| compound | space group | case | method | remark | surface energy σ [J m⁻²] |
|---|---|---|---|---|---|
| CaPdAgGe2 | #119 | (112) surface, Ge termination above CaPdAg | r2SCAN | - | 0.88 |
| BaSn4O9 | P321 | (12-31) surface | r2SCAN | may be polar | 0.96 |